1. ScTa$_{2}$Ga$_{4}$ (I4/mmm, tetragonal): MACE-MPA-0 (machine-learned potential) cell volume 240.8 Å³, number of formula units Z 2, volume per atom 17.20 Å³